Calculated properties

When the (100) surface of Y3InS in Cmcm (5.8 Å film) is calculated with DFT (r2SCAN), the E<sub>vac</sub> − E<sub>F</sub> is 2.9 eV.
We ran DFT (r2SCAN) on the (102) surface of NiCuZn2 in P4/mmm (no spin) and found that its E<sub>vac</sub> − E<sub>F</sub> is 4.8 eV.
We ran vdW-DF3-opt2 on a (0001) surface slab of Au<sub>3</sub>Cu (film thickness ca. 12 Å, {0001} surface in the underlying hexagonal setting, Pd substitution at the outermost Au positions) and found that its E<sub>vac</sub> − E<sub>F</sub> is 5.4 eV.
We ran r2SCAN+SOC on the (0 0 1) surface plane of orthorhombic LaIrIn<sub>2</sub> in #63 (16.3-Å-thick slab) and found that its E<sub>vac</sub> − E<sub>F</sub> is 3.9 eV.